Simulation summary

compound, space group, system, functional, remark, formation energy with Fermi level in mid gap [eV]
Bi2TeO6, P2_1/c, "antisite Te on the Bi sublattice, in equilibrium with the host's decomposition products", r2SCAN with HSE06 band edges, further charges may be stable, 1.21
AgCd2GaSe4, I-42m, "Mg on Ga's site, in the growth that favours it most", r2SCAN+rVV10 with HSE06 band edges, further charges may be stable, 0.58
Y3CuGeSe7, P6_3, "Mg at the Y position, under the most favorable growth conditions for the defect", r2SCAN with HSE06 band edges, further charges may be stable, 0.82
SrSb2F12, P-1, "antisite Sb on the Sr sublattice, under the most favorable growth conditions for the defect", r2SCAN+rVV10 with HSE06 band edges, further charges may be stable, 0.51
double perovskite Ca2ScSbO6, -, "Zr at the Sc position, under the most favorable growth conditions for the defect", r2SCAN with HSE06 band edges, -, -0.44
CoP3, Im-3, "Se on P's site, in the growth that favours it most", r2SCAN with HSE06 band edges, further charges may be stable, 1.16
CuAu-type In0.5Ga0.5As, -, "C at the As position, under the most favorable growth conditions for the defect", r2SCAN+rVV10 with HSE06 band edges, -, 2.15
CdInPSe, R3m, "antisite Se on the P sublattice, under the most favorable growth conditions for the defect", r2SCAN+rVV10 with HSE06 band edges, -, -0.28
La(CN2)Cl, P2_1/m, "La self-interstitial, in equilibrium with the host's decomposition products", r2SCAN with HSE06 band edges, -, 4.20
TbSF, P4/nmm, "Pr at the Tb position, under the most favorable growth conditions for the defect", r2SCAN with HSE06 band edges, -, 0.10
CuHg2AlSe4, I-4, "La at the Hg position, 2c position, (x, y, z) = (0, 0.5, 0.25), growth chemical potentials minimizing the defect's E_form", r2SCAN+rVV10 with HSE06 band edges, -, 1.16
Sc6TeO12, R-3, "Sc self-interstitial, under the most favorable growth conditions for the defect", r2SCAN with HSE06 band edges, further charges may be stable, 4.45
BiBO3, P2_1/c, "Si at the B position, under the most favorable growth conditions for the defect", r2SCAN with HSE06 band edges, -, 1.50
KLaS2, R-3m, "S self-interstitial, under the most favorable growth conditions for the defect", r2SCAN+rVV10 with HSE06 band edges, -, 1.24
γ-Ca2SiO4, Pnma, "As on Si's site, in the growth that favours it most", r2SCAN with HSE06 band edges, -, 0.06
CuAu-ordered GaSb0.5As0.5, P-4m2, "antisite Sb on the As sublattice, under the most favorable growth conditions for the defect", r2SCAN+rVV10 with HSE06 band edges, -, -0.04
Ag2TeO3, P2_1/c, "Sb at the Te position, in equilibrium with the host's decomposition products", r2SCAN with HSE06 band edges, -, 1.59
Cu2CdGeSe4, Pmn21, "Cd on Cu's site, in the growth that favours it most", r2SCAN with HSE06 band edges, -, 0.36
TlTaS3, Pnma, "Ti on Ta's site, in the growth that favours it most", r2SCAN with HSE06 band edges, -, 0.33
beta-Li3PO4, -, "Li-site vacancy, Wyckoff site 2a, (x, y, z) = (0, 0.16, 0), atomic chemical potentials minimizing the defect formation energy", r2SCAN with HSE06 band edges, further charges may be stable, -0.48
CsSbF6, R-3, "interstitial H, under the most favorable growth conditions for the defect", r2SCAN with HSE06 band edges, further charges may be stable, 0.37
BaInGaF6, P3m1, "F-site vacancy, Wyckoff position 3d (0.51, 0.49, 0.9), growth conditions most favorable for the defect", r2SCAN with HSE06 band edges, -, 1.48
Ba2GeSb4S10, P42/mbc, "S vacancy, site 16i at 0.02 0.32 0.13, in the growth that favours it most", r2SCAN+rVV10 with HSE06 band edges, further charges may be stable, 0.82
Ga2TeS2, Cc, "antisite Te on the Ga sublattice, Wyckoff site 4a, (x, y, z) = (0, 0.07, 0), atomic chemical potentials minimizing the defect formation energy", r2SCAN+rVV10 with HSE06 band edges, -, 2.41